Computed values

Compound  Symmetry  Method  States at the Fermi level [per eV per atom]
Ba2Cu4SnSb3  P-4m2  DFT (r2SCAN)  0.31
EuPd2Si2  #139  DFT (r2SCAN)  0.76
V6RuGe  Pm-3  DFT (r2SCAN)  0.79
Hf3Ru2  P4/mmm  DFT (r2SCAN)  0.47
La6Si2PBr3  #12  r2SCAN+rVV10  0.47
Sc8AsP3Se4  #166  DFT (r2SCAN)  0.41
Nb2Ni9Al  #123  DFT (r2SCAN)  0.69
SrCa2SnO  #123  DFT (r2SCAN)  0.005
Zr3ZnC  #65  DFT (r2SCAN)  0.54
ZrPt9Sb2  #123  DFT (r2SCAN)  0.57
Y13Ag2  #2  DFT (r2SCAN)  1.10
Sc6SiP2Te3  #12  DFT (r2SCAN)  0.38
YPt2Al5  #71  DFT (r2SCAN)  0.26
Ba2Zn2Ge  #12  DFT (r2SCAN)  0.50
Ag5Co3F12  P-62m  r2SCAN+U  0.60
Mg2Ni3Ga  #166  DFT (r2SCAN)  0.38
InGa6Sn  Amm2  DFT (r2SCAN)  0.39
Ni2PdPt8  #12  DFT (r2SCAN)  0.96
W3NiP4  #6  DFT (r2SCAN)  0.59
Tm2NiSn6  #65  DFT (r2SCAN)  0.31
Mg2Ti4CN  #164  DFT (r2SCAN)  0.59
La2CuAs3O  #62  DFT (r2SCAN)  0.10
Ti6C3ON2  C2/m  DFT (r2SCAN)  0.32
Pd2Ag3  #123  DFT (r2SCAN)  0.22